Simulation summary

## ScTaPd14 [P4/mmm]
DFT-r2SCAN results
energy above hull: 35 meV/atom
cohesive energy: 4.72 eV/atom
states at Fermi level: 0.88 per eV per atom
unenhanced Sommerfeld coefficient: 33.3 mJ/(mol K²)
density: 11.71 g/cm³
formation energy with spin-orbit coupling: -0.378 eV/atom

## Y5Zn2Sn [I4/mcm]
DFT-r2SCAN results
energy above hull: 4 meV/atom
cohesive energy: 3.84 eV/atom
states at Fermi level: 0.55 per eV per atom
unenhanced Sommerfeld coefficient: 10.40 mJ/(mol K²)
density: 5.45 g/cm³
formation energy with spin-orbit coupling: -0.486 eV/atom

## Zr2TiN3 [Immm, #71]
DFT-r2SCAN results
energy above hull: 63 meV/atom
cohesive energy: 6.96 eV/atom
states at Fermi level: 0.38 per eV per atom
unenhanced Sommerfeld coefficient: 5.34 mJ/(mol K²)
density: 6.68 g/cm³

## Ca2CuNiN2 [Pmmm, #47]
DFT-r2SCAN results
energy above hull: 2 meV/atom
cohesive energy: 4.42 eV/atom
states at Fermi level: 0.22 per eV per atom
unenhanced Sommerfeld coefficient: 3.18 mJ/(mol K²)
density: 4.29 g/cm³

## Sr2Ga [C2/m, #12]
r²SCAN+rVV10 results
energy above hull: 8 meV/atom
cohesive energy: 2.64 eV/atom
states at Fermi level: 0.50 per eV per atom
unenhanced Sommerfeld coefficient: 3.51 mJ/(mol K²)
density: 3.44 g/cm³

## Ni4Si [I4/m, #87]
DFT-r2SCAN results
energy above hull: 57 meV/atom
cohesive energy: 4.95 eV/atom
states at Fermi level: 0.88 per eV per atom
unenhanced Sommerfeld coefficient: 10.40 mJ/(mol K²)
density: 8.37 g/cm³

## Y3Ag4Zn4 [Immm, #71]
DFT-r2SCAN results
energy above hull: 64 meV/atom
cohesive energy: 3.00 eV/atom
states at Fermi level: 0.61 per eV per atom
unenhanced Sommerfeld coefficient: 15.9 mJ/(mol K²)
density: 7.18 g/cm³

## CoCu14Al [Amm2, #38]
DFT-r2SCAN results
energy above hull: 53 meV/atom
cohesive energy: 3.94 eV/atom
states at Fermi level: 0.32 per eV per atom
unenhanced Sommerfeld coefficient: 12.0 mJ/(mol K²)
density: 8.76 g/cm³

## Nb3S [I-42m, #121]
DFT-r2SCAN results
energy above hull: 49 meV/atom
cohesive energy: 6.13 eV/atom
states at Fermi level: 0.50 per eV per atom
unenhanced Sommerfeld coefficient: 4.68 mJ/(mol K²)
density: 7.93 g/cm³

## CuIn3As2Se2 [P-4m2, #115]
r²SCAN+rVV10 results
energy above hull: 8 meV/atom
cohesive energy: 3.39 eV/atom
states at Fermi level: 0.004 per eV per atom
unenhanced Sommerfeld coefficient: 0.072 mJ/(mol K²)
density: 5.68 g/cm³

## Ni2Pt3Cu4 [C2/m, #12]
DFT-r2SCAN results
energy above hull: 48 meV/atom
cohesive energy: 4.76 eV/atom
states at Fermi level: 0.61 per eV per atom
unenhanced Sommerfeld coefficient: 12.87 mJ/(mol K²)
density: 13.88 g/cm³
formation energy with spin-orbit coupling: -0.091 eV/atom

## Cu4AgAu [F-43m]
DFT-r2SCAN results
energy above hull: 64 meV/atom
cohesive energy: 3.61 eV/atom
states at Fermi level: 0.30 per eV per atom
unenhanced Sommerfeld coefficient: 4.26 mJ/(mol K²)
density: 11.47 g/cm³
formation energy with spin-orbit coupling: 0.032 eV/atom

## Zr2Rh [Cmcm]
DFT-r2SCAN results
energy above hull: 45 meV/atom
cohesive energy: 6.15 eV/atom
states at Fermi level: 0.77 per eV per atom
unenhanced Sommerfeld coefficient: 5.43 mJ/(mol K²)
density: 8.24 g/cm³

## Ba4LaNb3O12 [Fmm2, #42]
DFT-r2SCAN results
energy above hull: 71 meV/atom
cohesive energy: 6.41 eV/atom
states at Fermi level: 0.15 per eV per atom
unenhanced Sommerfeld coefficient: 7.2 mJ/(mol K²)
density: 6.33 g/cm³

## Yb4MgPd [F-43m, #216]
DFT-r2SCAN results
energy above hull: 0.0 meV/atom
cohesive energy: 2.70 eV/atom
states at Fermi level: 1.07 per eV per atom
unenhanced Sommerfeld coefficient: 15.12 mJ/(mol K²)
density: 7.97 g/cm³
formation energy with spin-orbit coupling: -0.390 eV/atom

## MgAu6Ge [P4/mmm, #123]
DFT-r2SCAN results
energy above hull: 102 meV/atom
cohesive energy: 3.37 eV/atom
states at Fermi level: 0.33 per eV per atom
unenhanced Sommerfeld coefficient: 6.24 mJ/(mol K²)
density: 15.1 g/cm³
formation energy with spin-orbit coupling: -0.107 eV/atom

## Sc4C2As [Cmcm]
DFT-r2SCAN results
energy above hull: 0.0 meV/atom
cohesive energy: 5.83 eV/atom
states at Fermi level: 0.17 per eV per atom
unenhanced Sommerfeld coefficient: 2.73 mJ/(mol K²)
density: 4.10 g/cm³

## Pd2Ag4Au3 [C2/m, #12]
DFT-r2SCAN results
energy above hull: 0.0 meV/atom
cohesive energy: 3.44 eV/atom
states at Fermi level: 0.27 per eV per atom
unenhanced Sommerfeld coefficient: 5.76 mJ/(mol K²)
density: 13.62 g/cm³
formation energy with spin-orbit coupling: -0.115 eV/atom

## Hf2Nb3Ga4 [P21/c]
DFT-r2SCAN results
energy above hull: 0.0 meV/atom
cohesive energy: 5.34 eV/atom
states at Fermi level: 0.54 per eV per atom
unenhanced Sommerfeld coefficient: 11.34 mJ/(mol K²)
density: 9.60 g/cm³
formation energy with spin-orbit coupling: -0.523 eV/atom

## SrPd4As2 [P42/mnm, #136]
DFT-r2SCAN results
energy above hull: 0.0 meV/atom
cohesive energy: 4.12 eV/atom
states at Fermi level: 0.42 per eV per atom
unenhanced Sommerfeld coefficient: 7.00 mJ/(mol K²)
density: 8.77 g/cm³

## CaY3Mn4Si4 [P4mm]
DFT-r2SCAN results
energy above hull: 22 meV/atom
cohesive energy: 4.45 eV/atom
states at Fermi level: 0.52 per eV per atom
unenhanced Sommerfeld coefficient: 14.8 mJ/(mol K²)
density: 4.51 g/cm³

## FeRh5Al4 [P4/mmm]
DFT-r2SCAN results
energy above hull: 10 meV/atom
cohesive energy: 5.61 eV/atom
states at Fermi level: 0.27 per eV per atom
unenhanced Sommerfeld coefficient: 6.3 mJ/(mol K²)
density: 8.51 g/cm³

## Sr2Au6In [P-3m1]
DFT-r2SCAN results
energy above hull: 21 meV/atom
cohesive energy: 3.55 eV/atom
states at Fermi level: 0.32 per eV per atom
unenhanced Sommerfeld coefficient: 6.75 mJ/(mol K²)
density: 11.9 g/cm³
formation energy with spin-orbit coupling: -0.589 eV/atom

## Mg3Ga [I4/mmm, #139]
DFT-r2SCAN results
energy above hull: 62 meV/atom
cohesive energy: 2.05 eV/atom
states at Fermi level: 0.37 per eV per atom
unenhanced Sommerfeld coefficient: 3.48 mJ/(mol K²)
density: 2.92 g/cm³

## Ta3VMo8 [Immm, #71]
DFT-r2SCAN results
energy above hull: 15 meV/atom
cohesive energy: 6.29 eV/atom
states at Fermi level: 0.42 per eV per atom
unenhanced Sommerfeld coefficient: 11.9 mJ/(mol K²)
density: 11.81 g/cm³
formation energy with spin-orbit coupling: -0.157 eV/atom

## LaSc2Si4 [Immm, #71]
DFT-r2SCAN results
energy above hull: 35 meV/atom
cohesive energy: 5.14 eV/atom
states at Fermi level: 0.41 per eV per atom
unenhanced Sommerfeld coefficient: 6.72 mJ/(mol K²)
density: 4.12 g/cm³

## LaCo5Ge3 [Cmcm, #63]
DFT-r2SCAN results
energy above hull: 46 meV/atom
cohesive energy: 4.63 eV/atom
states at Fermi level: 0.37 per eV per atom
unenhanced Sommerfeld coefficient: 7.83 mJ/(mol K²)
density: 7.95 g/cm³

## Ti2NbIr [P42/mmc]
DFT-r2SCAN results
energy above hull: 0.0 meV/atom
cohesive energy: 6.33 eV/atom
states at Fermi level: 0.72 per eV per atom
unenhanced Sommerfeld coefficient: 6.80 mJ/(mol K²)
density: 9.80 g/cm³
formation energy with spin-orbit coupling: -0.604 eV/atom

## CaPt3P [I4mm, #107]
DFT-r2SCAN results
energy above hull: 20 meV/atom
cohesive energy: 5.45 eV/atom
states at Fermi level: 0.67 per eV per atom
unenhanced Sommerfeld coefficient: 7.85 mJ/(mol K²)
density: 12.52 g/cm³
formation energy with spin-orbit coupling: -0.915 eV/atom

## BaCuZnGa2 [I-4m2]
DFT-r2SCAN results
energy above hull: 84 meV/atom
cohesive energy: 2.92 eV/atom
states at Fermi level: 0.60 per eV per atom
unenhanced Sommerfeld coefficient: 7.10 mJ/(mol K²)
density: 6.33 g/cm³

## YCo5P2 [Immm]
DFT-r2SCAN results
energy above hull: 134 meV/atom
cohesive energy: 4.85 eV/atom
states at Fermi level: 0.53 per eV per atom
unenhanced Sommerfeld coefficient: 10.08 mJ/(mol K²)
density: 7.40 g/cm³

## CaHf2Zr3N6 [C2/m, #12]
DFT-r2SCAN results
energy above hull: 46 meV/atom
cohesive energy: 6.92 eV/atom
states at Fermi level: 0.21 per eV per atom
unenhanced Sommerfeld coefficient: 6.0 mJ/(mol K²)
density: 8.59 g/cm³
formation energy with spin-orbit coupling: -1.865 eV/atom